Computed values

## AlMn2Si (I4/mmm, No. 139)
r²SCAN results
conventional cell volume (8 atoms): 98.94 Å³

## NaAuO2 (C2/m)
PBEsol results
unit cell volume (Z = 2): 106.9 Å³

## Cu2GeO6Sn (R3, No. 146)
PBE results
conventional cell volume (hexagonal axes): 329.5 Å³
number of atoms in the cell: 30

## O6Pb2Ti (P2/c, No. 13)
r2SCAN+rVV10 results
unit cell volume (36 atoms): 443.9 Å³

## ThIrGa (P-62m)
PBEsol results
unit cell volume: 180.0 Å³
number of formula units Z: 3
volume per atom: 20.00 Å³

## SbSiTe2Ti2 (P-4m2, No. 115)
optB88-vdW results
unit cell volume: 126.4 Å³
number of formula units Z: 1

## Ir5PdGe2Si (Amm2)
PBE results
volume of the conventional unit cell (Z = 2): 270.4 Å³

## Ni2P2Y (Fddd, No. 70)
HSE06 results
unit-cell volume (Z = 8): 588.2 Å³